trirutile MgSb2O6, (101) slab, a half-occupied layer of O termination above a half-occupied layer of Mg, a half-occupied layer of O and O, from the bulk band edges by HSE06 → VBM depth below vacuum 8.57 eV
Ga2Si2O7 in P21/c, (010) surface, ending in 2 O over Ga, from the bulk band edges by r2SCAN → VBM depth below vacuum 8.37 eV
Sr3GeO5 in I4/mcm, (101) slab by r2SCAN → VBM depth below vacuum 4.58 eV
scheelite-type LuVO4 in I41/a, (001) surface by r2SCAN → VBM depth below vacuum 7.74 eV
Ga3Al2P5 (gallium aluminum phosphide) in C2, (100) slab, thickness t = 4.3 Å by HISS → VBM depth below vacuum 5.52 eV
AgBS2 in I-42d, (110) slab, S termination above AgB, from the bulk band edges by HSE06 → VBM depth below vacuum 6.14 eV
La2OSe2 in Pnma, (100) slab, Se termination above La, from the bulk band edges by HSE06 → VBM depth below vacuum 4.99 eV
wurtz-stannite Cu2HgSiS4, (120) slab, Si termination above CuS, from the bulk band edges by HSE06 → VBM depth below vacuum 6.01 eV
Mo2SSe2Te, two-dimensional structure by r2SCAN (remark: doubtful) → VBM depth below vacuum 5.59 eV
Ta2S3 (tantalum sulfide), film with its surfaces parallel to the (110) planes, about 11 Å thick, with niobium in place of the outermost tantalum by PBEsol → VBM depth below vacuum 3.04 eV